formula	symmetry	functional	result
C13H4BF10NO2S	P-1	r2SCAN+rVV10	electrons per atom (filled shells, O 2p) 4.8; band centre from the valence band top (filled shells, O 2p) -3.19 eV; electrons per atom (filled shells, N 2p) 4.2; band centre from the valence band top (filled shells, N 2p) -5.26 eV; electrons per atom (filled shells, S 3p) 1.5; band centre from the valence band top (filled shells, S 3p) -6.85 eV
Cd2In2IrLi2Pt	P-4m2	r²SCAN	electrons per atom (filled shells, In 5s) 1.3; band centre from the Fermi level (filled shells, In 5s) -6.19 eV; electrons per atom (filled shells, In 5p) 2.7; band centre from the Fermi level (filled shells, In 5p) -3.18 eV